{"compound": "CsCu3O2", "space_group": "P-3m1", "system": "electrons", "method": "HSE06 + spin-orbit coupling", "thermoelectric power (TEP) at 600 K with doping of 1e+18 per cubic centimetre [μV K⁻¹]": -654, "thermoelectric power (TEP) at 600 K with doping of 1e+19 per cubic centimetre [μV K⁻¹]": -456, "thermoelectric power (TEP) at 600 K with doping of 1e+20 per cubic centimetre [μV K⁻¹]": -266, "thermoelectric power (TEP) at 600 K with doping of 1e+21 per cubic centimetre [μV K⁻¹]": -111}
{"compound": "AgAuTeSe3", "space_group": "P21/m", "system": "electrons", "method": "r2SCAN + spin-orbit coupling", "remark": "The undoped crystal's own electrons and holes change the coefficient by 10 μV/K or more up to 10¹⁹ per cm³ at 300 K, up to 10²⁰ at 600 K and up to 10²⁰ at 900 K, and the second set's often at heavier doping and lower temperature too. Those values, of which some even have their sign reversed, hang on the overlap, and on giving electrons and holes the same relaxation time. r2SCAN can close a real gap. HSE06 gives these bands a gap of 0.28 eV", "thermoelectric power (TEP) at 600 K with doping of 1e+18 per cubic centimetre [μV K⁻¹]": 10, "thermoelectric power (TEP) at 600 K with doping of 1e+19 per cubic centimetre [μV K⁻¹]": -13, "thermoelectric power (TEP) at 600 K with doping of 1e+20 per cubic centimetre [μV K⁻¹]": -125, "thermoelectric power (TEP) at 600 K with doping of 1e+21 per cubic centimetre [μV K⁻¹]": -72}
{"compound": "InGaAs2", "space_group": "I-42d", "system": "electrons", "method": "HSE06 + spin-orbit coupling", "thermoelectric power (TEP) at 600 K with doping of 1e+18 per cubic centimetre [μV K⁻¹]": -211, "thermoelectric power (TEP) at 600 K with doping of 1e+19 per cubic centimetre [μV K⁻¹]": -77}
{"compound": "Sr3Te2S", "space_group": "P-3m1", "system": "electrons", "method": "r2SCAN + spin-orbit coupling", "thermoelectric power (TEP) at 600 K with doping of 1e+18 per cubic centimetre [μV K⁻¹]": -579, "thermoelectric power (TEP) at 600 K with doping of 1e+19 per cubic centimetre [μV K⁻¹]": -382, "thermoelectric power (TEP) at 600 K with doping of 1e+20 per cubic centimetre [μV K⁻¹]": -194, "thermoelectric power (TEP) at 600 K with doping of 1e+21 per cubic centimetre [μV K⁻¹]": -57}